Computed values

With DFT-r2SCAN, we obtain for a (001)-oriented surface of B1 Rh2 [Pnma] (top layer Rh, then RhB) a half the trace of the surface stress tensor (tensile positive) of 3.0 N/m.
Calculations on Fe1 Sc3 Sn3 [C2/m] with DFT-r2SCAN yield a calculated band gap with SOC of 0.00 eV.